Simulation summary

Ba8Ga3 (C2/m), (11-1) surface by r2SCAN+rVV10 => work function 2.17 eV
GeI$_2$Br$_2$ (No. 15) by r2SCAN+rVV10 => shear modulus μ 5 GPa, Young modulus 13 GPa
Sr3LaSi8 (P-4m2) by DFT (r2SCAN) => Fermi-level DOS projected onto Sr 4d orbitals (per eV per Sr atom) 0.16, Fermi-level DOS projected onto La 5d orbitals (per eV per La atom) 0.25, Fermi-level DOS projected onto La 4f orbitals (per eV per La atom) 0.12, Fermi-level DOS projected onto Si 3p orbitals (per eV per Si atom) 0.21
Cs5BiO (Immm) by r2SCAN+rVV10 => hole mass along the b-axis 0.33 m₀, hole effective mass along a 3.1 m₀, hole effective mass along the c axis 13 m₀
CoAl$_2$Si$_2$ (No. 12) by hybrid DFT (HSE06) => calculated bandgap energy 0.00 eV
La$_6$Ru$_3$Ag (No. 11) by DFT (r2SCAN) => D(E$_F$) 0.66 per eV per atom
Zn$_2$Sn$_2$AsP$_3$ (No. 5), substitutional Ni on the Sn site by r2SCAN with HSE06 band edges (remark: further charges may be stable) => no. of unpaired e⁻ (charge 0) 0.00, no. of unpaired e⁻ (charge -1) 3, no. of unpaired e⁻ (charge -2) 2
HfCu$_6$Ga$_6$ (No. 71) by DFT (r2SCAN) => Drude plasma energy ħΩ_p 5.13 eV, square root of the mean-square Fermi velocity 7.99 ×10⁵ m/s, electrical resistivity times electron MFP 16.0 ×10⁻¹⁶ Ω m², plasma frequency along the direction where it is lowest 4.94 eV, max. plasma freq. 5.33 eV, best-axis ρλ 14.9 ×10⁻¹⁶ Ω m²
tetragonal zirconium oxide, substitutional Cu on the Zr site, in the growth that favours it most by r2SCAN with HSE06 band edges => formation energy at the VBM for charge state +1 1.99 eV, formation energy at the VBM for charge state -1 4.93 eV, formation energy at the VBM for charge state -2 6.98 eV, formation energy at the VBM for charge state -3 10.73 eV
orthorhombic iron diphosphide (010) grown on gallium selenide (0001) (P6$_3$/mmc) by r2SCAN+rVV10 => W$_{sep}$ 0.27 J/m2, shortest interatomic distance across the interface 3.32 angstrom, interfacial dipole 0.23 eV
Ca7GeRu16O48 (P31m) by hybrid DFT (HSE06) => calculated bandgap energy 1.48 eV
TiCoGe (P-62m), -0.8% uniaxial strain along [0001] by DFT (PBEsol) => unit-cell parameter a 6.106 angstrom, unit-cell parameter c 3.690 angstrom, density 7.501 g/cm³, average nearest-neighbour interatomic distance 2.438 angstrom, minimum distance from Co to its nearest neighbors 2.364 angstrom, longest center-to-vertex distance in the Co coordination polyhedron 2.934 angstrom [experiment: unstrained TiCoGe (Fe2P type, P-62m): a = 6.222, c = 3.728 Å]
Pt2Al3 (P-3m1), at 600 K by DFT (r2SCAN) => cubic anharmonic force as a percentage of the harmonic force at classical thermal displacements 25, percent 4-phonon contribution to τ⁻¹ of heat-carrying phonons 10, off-diagonal contribution to lattice thermal conductivity in percent 3
MgPd$_2$Ag$_2$ (No. 12) by DFT (r2SCAN) => L* 78, redness (a*) 2, CIELAB yellow-blue coordinate b* 3, metric chroma C*$_{ab}$ 4
tetragonal AlInAs$_2$(100) [zincblende (110)] grown on orthorhombic yttrium scandate (001) by r2SCAN+rVV10 => W$_{sep}$ 1.94 J/m2, shortest interatomic distance across the interface 1.79 angstrom, interfacial dipole 1.45 eV
Sc3CP (Cmcm) by DFT (r2SCAN) => shear modulus μ 76.8 GPa, Young modulus 188 GPa, transverse contraction ratio 0.23, density 3.55 g/cm³, bulk modulus (K) 112 GPa, universal anisotropy index A^U 0.32